Computed values

Task: estimate the r2SCAN result for HgN₃O₆Tl [R3].
Answer: unit cell volume (hexagonal axes) 486.4 Å³ and number of formula units Z 3

Q: What does PET-OMat-S (machine-learned potential) give for FeSi-type RuSi?
A: The unit cell volume is 106.1 Å³, the number of formula units Z is 4 and the volume per atom is 13.26 Å³.

Q: What does r2SCAN give for ordered Mg₀.₇₅Zn₀.₂₅O [Pm-3m]?
A: The volume of the conventional unit cell (8 atoms) is 75.09 Å³ and the volume per atom is 9.387 Å³.

Q: What does MACE-MPA-0 (machine-learned potential) give for scandium telluride (Sc₂Te₃) [R-3]?
A: The volume of the conventional unit cell (hexagonal axes) is 924.4 Å³ and the number of atoms in the cell is 30.